Calculated properties

PdPtBi4 in P21/c / r2SCAN+rVV10 / avg. Bader charge (Pd) -0.52 e / avg. Bader charge (Pt) -0.86 e / avg. Bader charge (Bi) 0.34 e
BaCm2Si3O10 in P21/m / r²SCAN / avg. Bader charge (Ba) 1.67 e / mean net Bader charge per curium atom 2.20 e / avg. Bader charge (Si) 3.31 e / avg. Bader charge (O) -1.60 e
BaIn3Bi3 in R-3 / r2SCAN+rVV10 / avg. Bader charge (Ba) 1.26 e / avg. Bader charge (In) 0.19 e / avg. Bader charge (Bi) -0.61 e
Ti2CoPd in P4/mmm / r²SCAN / avg. Bader charge (Ti) 1.35 e / avg. Bader charge (Co) -1.28 e / avg. Bader charge (Pd) -1.41 e
Cs4NaAu3 in Pmm2 / r²SCAN / avg. Bader charge (Cs) 0.65 e / avg. Bader charge (Na) 0.18 e / avg. Bader charge (Au) -0.92 e
TlAgScCl5 in C2/c / r2SCAN+rVV10 / avg. Bader charge (Tl) 0.78 e / avg. Bader charge (Ag) 0.61 e / avg. Bader charge (Sc) 2.02 e / avg. Bader charge (Cl) -0.68 e
Tl3CeY2Te6 in C2/m / r2SCAN+rVV10 / avg. Bader charge (Tl) 0.50 e / avg. Bader charge (Ce) 1.68 e / avg. Bader charge (Y) 1.86 e / avg. Bader charge (Te) -1.15 e
LiCuPu2O2Se2 in P-4m2 / r²SCAN / avg. Bader charge (Li) 0.87 e / avg. Bader charge (Cu) 0.26 e / avg. Bader charge (Pu) 1.99 e / avg. Bader charge (O) -1.32 e / avg. Bader charge (Se) -1.24 e